Calculated properties

formula & symmetry & theory & result \\
\hline
BClBrI & P21/m & rVV10 & unit cell volume (8 atoms) 249.6 Å³ \\
orthorhombic BaFePtP$_2$ (barium iron platinum phosphide) & F222 & DFT-HSE06 & unit cell volume (20 atoms) 406.6 Å³; volume per atom 20.33 Å³ \\
Y3MnAl3SiGe & P-6 & DFT-PBEsol & unit cell volume (Z = 1) 169.8 Å³; volume per atom 18.87 Å³ \\
cubic LaNiSn$_3$ intermetallic & Pm-3m & DFT-r2SCAN & unit cell volume 126.0 Å³; number of formula units Z 1; volume per atom 25.20 Å³ \\
ZrCoGa5 & P4/mmm & DFT-PBEsol & unit cell volume 109.4 Å³; number of atoms in the cell 7; volume per atom 15.62 Å³ \\
Ga2AlAs2Sb & Imm2 & DFT (LDA) & unit cell volume 289.5 Å³; number of atoms in the cell 12 \\
hexagonal Mn$_3$Ge (manganese germanide) & P6$_3$/mmc & PET-OMat-S (machine-learned potential) & unit cell volume 93.42 Å³; number of formula units Z 2 \\
trigonal NbSSe & P-3m1 & PBE+D3(BJ) & unit cell volume (6 atoms) 119.7 Å³ \\
rhombohedral In$_2$O$_3$ (indium oxide) & R3m & PET-OMat-S+D3(BJ) (machine-learned potential) & unit cell volume (hexagonal axes) 205.8 Å³; number of atoms in the cell 15; volume per atom 13.72 Å³ \\
rhombohedral LiGeS & R-3m & DFT-r2SCAN & unit cell volume (hexagonal axes, Z = 6) 363.2 Å³ \\
monoclinic CeWO$_4$ (cerium tungsten oxide) & C2/c & SevenNet-0 (machine-learned potential) & unit cell volume 324.5 Å³; number of formula units Z 4; volume per atom 13.52 Å³ \\
monoclinic Sr$_3$Hf$_3$Al$_{16}$ intermetallic & C2/m & PET-OMAD-S (machine-learned potential) & unit cell volume (Z = 2) 885.6 Å³ \\
monoclinic Ca(H$_2$PO$_2$)$_2$ & C2/c & r2SCAN+rVV10 & unit cell volume (Z = 4) 536.8 Å³; volume per atom 12.20 Å³ \\
orthorhombic ScB$_5$As$_6$ & Amm2 & GFN1-xTB (tight binding) & unit cell volume 321.8 Å³; number of formula units Z 2 \\
rhombohedral YAgO$_3$ (yttrium silver oxide) & R-3c & MS-B86bl & unit cell volume (hexagonal axes) 385.4 Å³; number of atoms in the cell 30 \\
trigonal Ti$_8$Al$_2$C$_3$N$_3$ & P3m1 & DFT-PBE & unit cell volume (Z = 1) 188.2 Å³ \\
tetragonal La$_{10}$OSe$_{14}$ & I4$_1$/acd & DFT-PBE & unit cell volume 5428 Å³; number of formula units Z 8 \\
rhombohedral Ho$_4$Se$_3$ (holmium selenide) & R-3m & r2SCAN+rVV10 & unit cell volume (hexagonal axes) 517.4 Å³; number of atoms in the cell 21 \\
In3Ga4P4As3 & R3m & HSE12s & unit cell volume (hexagonal axes, Z = 3) 993.4 Å³ \\
tetragonal MgHfBi intermetallic & P4/nmm & PET-OMat-S (machine-learned potential) & unit cell volume 147.3 Å³; number of formula units Z 2 \\
monoclinic Sr$_2$Pd$_2$In intermetallic & C2/c & DFT-PBEsol & unit cell volume (20 atoms) 498.3 Å³; volume per atom 24.91 Å³ \\
trigonal RbGeBiI$_6$ & P312 & DFT-PBEsol & unit cell volume 413.4 Å³; number of formula units Z 1 \\
TiO2 & Fd-3m & SevenNet-l3i5 (machine-learned potential) & unit cell volume (Z = 8) 594.9 Å³ \\
triclinic C$_9$H$_{14}$Br$_4$ & P-1 & r2SCAN+rVV10 & unit cell volume (Z = 2) 584.3 Å³ \\
orthorhombic ZrNiRhAu intermetallic & Pmmm & DFT-r2SCAN & unit cell volume 61.16 Å³; number of atoms in the cell 4; volume per atom 15.29 Å³ \\
orthorhombic Hf$_3$Nb$_3$Ir$_2$ intermetallic & Pmm2 & DFT-PBEsol & unit cell volume 140.9 Å³; number of atoms in the cell 8 \\
trigonal Ge$_2$Si & P3m1 & DFT-r2SCAN & unit cell volume (6 atoms) 130.8 Å³ \\
orthorhombic TeS$_2$ & Fdd2 & DFT-PBEsol & unit cell volume 617.1 Å³; number of formula units Z 8 \\
Ti2InN & P63/mmc & r2SCAN+rVV10 & unit cell volume (8 atoms) 113.4 Å³ \\
trigonal Nb$_5$Mo$_4$ intermetallic & P-3m1 & DFT-HSE06 & unit cell volume 149.2 Å³; number of atoms in the cell 9 \\
CaCoNiBi2 & I-4m2 & AM05 & unit cell volume (10 atoms) 220.2 Å³ \\
orthorhombic Si$_2$CSn & Ama2 & DFT-PBEsol & unit cell volume 272.5 Å³; number of formula units Z 4 \\